DFT results

crystal	symmetry	theory	result
wurtzite aluminum nitride	P6_3mc	LDA	unit cell volume (Z = 2) 40.85 Å³
CoFeNi2	Cm	LDA	unit cell volume 81.70 Å³; number of atoms in the cell 8; volume per atom 10.21 Å³
Al2PSb	Cm	PET-OMAD-S (machine-learned potential)	cell volume 389.4 Å³; number of formula units Z 4; volume per atom 24.34 Å³
Co4Mn3	I4mm	GGA-PBEsol	cell volume V 151.0 Å³; number of formula units Z 2
cubic cesium tin bromide	-	r²SCAN+rVV10	unit-cell volume (Z = 1) 192.4 Å³
FO2Pa	P-3m1	GGA-PBE	unit cell volume 57.04 Å³; number of atoms in the cell 4
CoIn5La	P4/mmm	vdW-DF-C09	unit cell volume 161.0 Å³; number of atoms in the cell 7
C3CrNbV	C2	MACE-MPA-0 (machine-learned potential)	volume of the unit cell (Z = 2) 116.0 Å³
AlNi2TiV	P4_2/mnm	GGA-PBE	volume of the conventional unit cell (20 atoms) 267.4 Å³
Hg2MgS3	Cm	N12	unit cell volume 584.6 Å³; number of atoms in the cell 24; volume per atom 24.36 Å³
Ni6Si4Ti	P-6m2	LDA	volume of the conventional unit cell 125.5 Å³; number of formula units Z 1
Au4Bi3Sn2	C2/m	r²SCAN+rVV10	conventional cell volume 443.9 Å³; number of atoms in the cell 18; volume per atom 24.66 Å³
LuAuGe	P63mc	r²SCAN	conventional cell volume (6 atoms) 119.9 Å³; volume per atom 19.99 Å³
Ba3Hg2P4	C2/m	PET-OMAD-S (machine-learned potential)	unit cell volume (18 atoms) 480.1 Å³; volume per atom 26.67 Å³
N2Nb3	R-3c	LDA	volume of the unit cell (hexagonal axes, 30 atoms) 366.7 Å³
RaTe2O6	Cmcm	r²SCAN	unit cell volume (36 atoms) 546.5 Å³
Cu3NaSe4Ti	P-43m	HSE	unit-cell volume (9 atoms) 206.3 Å³
hafnium oxide (HfO2)	C2/m	r²SCAN	unit cell volume (18 atoms) 257.5 Å³
RhTa5	Cmmm	GGA-PBEsol	volume of the conventional unit cell 202.3 Å³; number of atoms in the cell 12
HgSbO2I	P21/m	r²SCAN	cell volume V 243.1 Å³; number of formula units Z 2; volume per atom 24.31 Å³
lithium superoxide (LiO2)	P4_2/mnm	LDA	unit cell volume 52.62 Å³; number of formula units Z 2
θ-alumina	C2/m	GGA-PBEsol	cell volume (Z = 4) 188.6 Å³
Al2KNaSi2	P4mm	LDA	volume of the unit cell (6 atoms) 131.3 Å³; volume per atom 21.88 Å³
PbSi4C4Sn	P3m1	GGA-PBE	unit cell volume 151.2 Å³; number of formula units Z 1